As1 N4 Sr8 (space group F-43m, cubic) | r2SCAN+rVV10 | number of interstitial electrons per formula unit: 0.43